Simulation summary

With r2SCAN+U, we obtain for ZnNiPdO4 [Imma] a number of 2p electrons per oxygen atom in filled states of 5.1 and an occupied O 2p band center relative to the valence band maximum of -4.22 eV.